Calculated properties

r2SCAN+U gives ZnCoIrO6 [No. 163] a molar heat capacity at constant volume at 50 K of 21.6 J/(mol K), a molar heat capacity at constant volume at 100 K of 60.3 J/(mol K), a molar heat capacity at constant volume at 200 K of 126.0 J/(mol K), a molar heat capacity at constant volume at 298 K of 164.7 J/(mol K), a molar heat capacity at constant volume at 600 K of 206.1 J/(mol K) and a molar heat capacity at constant volume at 1000 K of 217.8 J/(mol K).

r2SCAN+U predicts that huntite-type LaFe3(BO3)4 has a molar heat capacity at constant volume at 50 K of 38 J/(mol K), a molar heat capacity at constant volume at 100 K of 120 J/(mol K), a molar heat capacity at constant volume at 200 K of 246 J/(mol K), a molar heat capacity at constant volume at 298 K of 318 J/(mol K), a molar heat capacity at constant volume at 600 K of 424 J/(mol K) and a molar heat capacity at constant volume at 1000 K of 468 J/(mol K).

DFT-r2SCAN predicts that Sr2PtH6 [No. 64] has a molar heat capacity at constant volume at 50 K of 41.4 J/(mol K), a molar heat capacity at constant volume at 100 K of 64.8 J/(mol K), a molar heat capacity at constant volume at 200 K of 89.1 J/(mol K), a molar heat capacity at constant volume at 298 K of 115.2 J/(mol K), a molar heat capacity at constant volume at 600 K of 170.1 J/(mol K) and a molar heat capacity at constant volume at 1000 K of 198.9 J/(mol K).

DFT-r2SCAN gives Ca2SiF8 [C2/m] a molar heat capacity at constant volume at 50 K of 32 J/(mol K), a molar heat capacity at constant volume at 100 K of 91 J/(mol K), a molar heat capacity at constant volume at 200 K of 175 J/(mol K), a molar heat capacity at constant volume at 298 K of 216 J/(mol K), a molar heat capacity at constant volume at 600 K of 256 J/(mol K) and a molar heat capacity at constant volume at 1000 K of 267 J/(mol K).

DFT-r2SCAN predicts that PuH2CP2O6 [No. 12] has a molar heat capacity at constant volume at 50 K of 28 J/(mol K), a molar heat capacity at constant volume at 100 K of 70 J/(mol K), a molar heat capacity at constant volume at 200 K of 130 J/(mol K), a molar heat capacity at constant volume at 298 K of 170 J/(mol K), a molar heat capacity at constant volume at 600 K of 236 J/(mol K) and a molar heat capacity at constant volume at 1000 K of 266 J/(mol K).

DFT-r2SCAN gives BaLaCuO2(BO3) [P4bm] a molar heat capacity at constant volume at 50 K of 36.0 J/(mol K), a molar heat capacity at constant volume at 100 K of 87.3 J/(mol K), a molar heat capacity at constant volume at 200 K of 144.0 J/(mol K), a molar heat capacity at constant volume at 298 K of 171.0 J/(mol K), a molar heat capacity at constant volume at 600 K of 204.3 J/(mol K) and a molar heat capacity at constant volume at 1000 K of 216.0 J/(mol K).

r2SCAN+rVV10 predicts that CH2HgN5 [P21/c] has a molar heat capacity at constant volume at 50 K of 33.3 J/(mol K), a molar heat capacity at constant volume at 100 K of 57.6 J/(mol K), a molar heat capacity at constant volume at 200 K of 85.5 J/(mol K), a molar heat capacity at constant volume at 298 K of 108.0 J/(mol K), a molar heat capacity at constant volume at 600 K of 158.4 J/(mol K) and a molar heat capacity at constant volume at 1000 K of 188.1 J/(mol K).

DFT-r2SCAN gives La2HfSe5 [No. 62] a molar heat capacity at constant volume at 50 K of 80.0 J/(mol K), a molar heat capacity at constant volume at 100 K of 149.6 J/(mol K), a molar heat capacity at constant volume at 200 K of 184.8 J/(mol K), a molar heat capacity at constant volume at 298 K of 192.8 J/(mol K), a molar heat capacity at constant volume at 600 K of 197.6 J/(mol K) and a molar heat capacity at constant volume at 1000 K of 199.2 J/(mol K).